First-principles data

According to r²SCAN, ScTiNbO₆ (space group P4₂nm, No. 102) has a net magnetic moment of 0.00 μB/formula unit.